Simulation summary

AgCuSc2O4 (P-6m2) | r2SCAN | powder d: 0.51 pm/V | largest d with pump and harmonic polarised alike: 0.73 pm/V | Miller ratio: 0.006 pm/V
Bi₄S₃OCl₄ (No. 156) | HSE06 (remark: doubtful) | mean electron effective mass: 0.92 electron masses
LaNiO4 (P-1), -1% uniaxial strain along [001] | PET-OMat-S (machine-learned potential) | lowest optical phonon at the zone centre (negative if imaginary): 94.65 cm⁻¹
Ca₂AuIn (No. 123) | r2SCAN | volume: 25.9 Å³ per atom
Ca₃AgC (No. 2) | r2SCAN | elastic constant (C24): -5.9 GPa | elastic constant (C25): -1.2 GPa | elastic constant (C26): 2.8 GPa | elastic constant (C34): -3.0 GPa | elastic constant (C35): -1.5 GPa | elastic constant (C36): -5.8 GPa
TiRhSn (No. 8), at 600 kelvin | r2SCAN | lattice thermal conductivity: 3.9 W/(m K) | isotopically pure lattice thermal conductivity: 4.0 W/(m K) | lattice thermal conductivity in 100 nm grains: 2.8 W/(m K) | lattice thermal diffusivity: 1.8 mm²/s | isochoric heat capacity: 2.20 MJ/(m³ K) | heat capacity weighted anharmonic linewidth percent of frequency: 1.5
AgCuWS4 (I222) | r2SCAN | volume: 23.9 Å³ per atom
SrMg3TiN4 (I41/a), Sr on Mg's site, site 16f at 0.02 0.41 0.06, in the growth that favours it most | r2SCAN with HSE06 band edges | formation energy with Fermi level at valence band top (charge 0): 1.26 eV | formation energy with Fermi level at valence band top (charge -1): 4.69 eV | formation energy with Fermi level at valence band top (charge -2): 8.34 eV
Al₅BN₅P (No. 8) | HSE06 | calculated band gap: 1.75 eV
TlAcI (No. 166), at 300 kelvin | r2SCAN+rVV10 | lattice thermal conductivity (a): 2.7 W/(m K) | lattice thermal conductivity (b): 2.7 W/(m K) | lattice thermal conductivity (c): 0.61 W/(m K)
AgAlTe₂ (No. 122) | the RPA on formation and cohesion (on r2SCAN's orbitals) | formation energy by the RPA: -0.48 eV per atom | cohesive energy by the RPA: 3.08 eV per atom
CdTiSeO₆ (No. 163) | r2SCAN | calculated smallest direct gap: 2.498 eV